Task: estimate the r2SCAN with HSE06's shift result for Ta0.76Ba0.17Ti0.07Ox glass (remark: a learned potential made the glass).
Answer: calculated Tauc gap 4.595 eV and refractive index at 633 nm 2.075

Q: What does HSE06 give for LiNiBO3 (lithium nickel borate) (space group P-1, triclinic)?
A: The sizes of the largest moments within atomic spheres (Ni) is 1.70 μB.

Task: estimate the r2SCANh result for ilmenite-type silver bismuthate.
Answer: density 8.24 g/cm³ and energy above competing phases 66 meV/atom
Measurements on it find a density of 8.18 g/cm³ (ilmenite-type, 296 K, from unit cell, neutron powder diffraction).

Task: estimate the r2SCAN result for Y2Ni2In (space group Cmmm).
Answer: rms displacement at 298 K (Y, a) 0.087 Å, rms displacement at 298 K (Y, b) 0.085 Å, rms displacement at 298 K (Y, c) 0.085 Å, rms displacement at 298 K (Ni, a) 0.089 Å, rms displacement at 298 K (Ni, b) 0.095 Å and rms displacement at 298 K (Ni, c) 0.099 Å

Q: What does r2SCAN give for C15 DyMn2 (remark: metallic, and in good metals electrons carry most of the heat)?
A: The bulk over shear modulus is 1.25, the longitudinal sound speed is 3.92 km/s, the transverse sound speed is 2.44 km/s, the mean sound speed is 2.69 km/s, the Debye temperature is 296 K and the minimum lattice thermal conductivity is 0.67 W/(m K).

Task: estimate the r2SCAN result for YAgS2 (space group Pnma, orthorhombic).
Answer: mean Bader charge (Ag) 0.35 e, mean Bader charge (Y) 2.03 e and mean Bader charge (S) -1.19 e

Q: What does r2SCAN give for Rh5Pd (space group Cmmm, orthorhombic)?
A: The mean Bader basin volume (Rh) is 13.9 Å³ and the mean Bader basin volume (Pd) is 14.0 Å³.

Q: What does HSE06 give for Rb7Si2O7(NO3) (space group R3, rhombohedral)?
A: The calculated least direct gap is 1.58 eV and the calculated band gap with spin-orbit coupling is 1.58 eV.

Task: estimate the r2SCAN+rVV10 result for C28H38Cl2Cu2N2P2PtS2 (space group P-1, triclinic).
Answer: cohesive energy with spin-orbit coupling 4.54 eV/atom

Q: What does r2SCAN give for LiAc2NbO6 (space group P21/c)?
A: The distance to the next valence band is 0.00 eV.

Task: estimate the r2SCAN+rVV10 result for (NH4)2NbCl6 (space group Fm-3m).
Answer: volume 14.1 Å³ per atom

Q: What does r2SCAN+SOC give for Li6US6 (space group R-3m, rhombohedral)?
A: The valence spin splitting is 0.00 meV, the valence spin splitting coefficient α is 0.00 eV Å, the conduction spin splitting is 0.00 meV and the conduction spin splitting coefficient α is 0.00 eV Å.